Computed values

- O6TcTi2 (P21/c): r2SCAN+U largest altermagnetic splitting 0.23 eV, mean altermagnetic splitting 0.062 eV, lead of the best altermagnetic order over the best other 0.0 meV per magnetic atom